* Ag2Al (C2/c): DFT (r2SCAN) cell volume V (Z = 4) 197.5 Å³
* Mn2C (Pnnm): DFT-PBEsol unit-cell volume 55.99 Å³, number of formula units Z 2, volume per atom 9.332 Å³
* HfAu2Zn (Fm-3m): DFT (r2SCAN) conventional cell volume 279.5 Å³, number of formula units Z 4, volume per atom 17.47 Å³
* bismuth diselenide (P-3m1): DFT-PBEsol unit cell volume (Z = 1) 77.94 Å³, volume per atom 25.98 Å³
* Zr2GaSb3 (P-4m2): BLYP cell volume (Z = 1) 147.5 Å³
* In4Al2N5As (P3m1): r²SCAN+rVV10 volume of the conventional unit cell 185.6 Å³, number of formula units Z 1, volume per atom 15.47 Å³
* Ba6Ru2N6O (R-3): DFT-PBEsol unit-cell volume (hexagonal axes) 932.6 Å³, number of formula units Z 3
* HfZrAg (P4/mmm): DFT (r2SCAN) cell volume V 125.3 Å³, number of formula units Z 2
* Cd2Zn2S3Te (Pmmm): DFT-PBEsol cell volume (8 atoms) 159.7 Å³
* MgCdZnPbS4 (I-4): PET-OMAD-S (machine-learned potential) unit cell volume (Z = 2) 394.2 Å³
* FeAlO3 (R3c): r²SCAN+U unit-cell volume (hexagonal axes, Z = 6) 278.1 Å³
* YZrSi2 (P21/m): DFT-PBE unit cell volume (8 atoms) 156.8 Å³, volume per atom 19.60 Å³